{"formula": "Sc2WTe5", "sg": "P-1", "xc": "r2SCAN+rVV10", "volume of the conventional unit cell (Z = 4) [Å³]": 931.2}
{"formula": "Sn2S3Se", "sg": "P-1", "xc": "HSE06+D3(BJ)", "volume of the conventional unit cell [Å³]": 273.9, "number of formula units Z": 2}
{"formula": "MgSe", "sg": "Cmc21", "xc": "DFT (LDA)", "unit cell volume [Å³]": 203.4, "number of atoms in the cell": 8}
{"formula": "ordered B2CSe0.5S0.5", "sg": "I-4", "xc": "DFT-PBEsol", "unit-cell volume (16 atoms) [Å³]": 147.5}